Computed values

According to r2SCAN+rVV10, AuSbSe [C2/c] has a stiffness coefficient c11 of 91.3 GPa, a stiffness coefficient c12 of 38.0 GPa, a stiffness coefficient c13 of 17.8 GPa, a stiffness coefficient c22 of 45.9 GPa, a stiffness coefficient c23 of 13.6 GPa and a stiffness coefficient c33 of 126 GPa.

According to DFT-r2SCAN, NaW2O5(AsO4) [P212121] has a stiffness coefficient c44 of 53.6 GPa, a stiffness coefficient c55 of 55.2 GPa and a stiffness coefficient c66 of 49.0 GPa.

According to r2SCAN+U, HfTaVO6 [P42nm] has a stiffness coefficient c11 of 294 GPa, a stiffness coefficient c12 of 201 GPa, a stiffness coefficient c13 of 160 GPa, a stiffness coefficient c33 of 442 GPa, a stiffness coefficient c44 of 73.9 GPa and a stiffness coefficient c66 of 220 GPa.

According to DFT-r2SCAN, Ba4SrIn5Sn [P-6m2] has a stiffness coefficient c11 of 52.1 GPa, a stiffness coefficient c12 of 19.0 GPa, a stiffness coefficient c13 of 17.6 GPa, a stiffness coefficient c33 of 65.5 GPa and a stiffness coefficient c44 of 14.9 GPa.

At the r2SCAN+rVV10 level, ZnSnAs2 [R3m] shows a stiffness coefficient c11 of 120 GPa, a stiffness coefficient c12 of 44.4 GPa, a stiffness coefficient c13 of 29.3 GPa, a stiffness coefficient c33 of 113 GPa, a stiffness coefficient c44 of 27.0 GPa and a stiffness coefficient c14 of -9.4 GPa.

According to r2SCAN+rVV10, C10H16N2O8 [P-1] has a stiffness coefficient c45 of -0.6 GPa, a stiffness coefficient c46 of 0.5 GPa and a stiffness coefficient c56 of 0.7 GPa.

At the DFT-r2SCAN level, Y4GaSnN [Cmcm] shows a stiffness coefficient c11 of 163 GPa, a stiffness coefficient c12 of 38.7 GPa, a stiffness coefficient c13 of 42.5 GPa, a stiffness coefficient c22 of 140 GPa, a stiffness coefficient c23 of 38.1 GPa and a stiffness coefficient c33 of 164 GPa.

At the DFT-r2SCAN level, Sr2AgAl3 [Cm] shows a stiffness coefficient c44 of 33.6 GPa, a stiffness coefficient c55 of 19.2 GPa, a stiffness coefficient c66 of 34.4 GPa, a stiffness coefficient c15 of -2.3 GPa, a stiffness coefficient c25 of 5.0 GPa and a stiffness coefficient c35 of -5.6 GPa.

At the DFT-r2SCAN level, MgMoRh2 [P4/mmm] shows a stiffness coefficient c11 of 351 GPa, a stiffness coefficient c12 of 85.6 GPa, a stiffness coefficient c13 of 132 GPa, a stiffness coefficient c33 of 220 GPa, a stiffness coefficient c44 of 120 GPa and a stiffness coefficient c66 of 81.1 GPa.

According to DFT-r2SCAN, Hf2ZrNi4As4 [Pm] has a stiffness coefficient c46 of -1.4 GPa.

At the DFT-r2SCAN level, BaCuO2(O2) [P-1] shows a stiffness coefficient c44 of 22.8 GPa, a stiffness coefficient c55 of 20.5 GPa, a stiffness coefficient c66 of 28.6 GPa, a stiffness coefficient c14 of 1.9 GPa, a stiffness coefficient c15 of -1.0 GPa and a stiffness coefficient c16 of 11.1 GPa.

At the r2SCAN+rVV10 level, C12H14O2S [P-1] shows a stiffness coefficient c44 of 5.7 GPa, a stiffness coefficient c55 of 4.4 GPa, a stiffness coefficient c66 of 9.4 GPa, a stiffness coefficient c14 of 0.2 GPa, a stiffness coefficient c15 of -1.2 GPa and a stiffness coefficient c16 of -0.1 GPa.